Calculated properties

crystal & space group & functional & result \\
\hline
CrB$_{3}$ & R-3m & PET-OMat-S (machine-learned potential) & unit cell volume (hexagonal axes, 24 atoms) 190.2 Å³ \\
Ir3Au & I4/mmm & DFT (r2SCAN) & unit cell volume (Z = 2) 119.9 Å³ \\
Sc2CBr2 & P-3m1 & DFT (r2SCAN) & volume of the conventional unit cell 103.4 Å³; number of atoms in the cell 5 \\
Cs$_{2}$Pd$_{2}$PtSe$_{4}$ & Fmmm & DFT (r2SCAN) & cell volume (Z = 4) 1068 Å³ \\
Sn2SiGe2 & Cm & DFT (PBEsol) & volume of the unit cell 530.1 Å³; number of formula units Z 4 \\
WMoGe$_{4}$ & P4/mmm & DFT (PBEsol) & conventional cell volume (6 atoms) 89.24 Å³ \\
YHf$_{2}$Pd$_{9}$ & P4/mmm & DFT (r2SCAN) & cell volume V (Z = 1) 194.4 Å³ \\
Cd$_{4}$S$_{3}$Se & R-3m & DFT (PBEsol) & cell volume V (hexagonal axes) 490.2 Å³; number of formula units Z 3 \\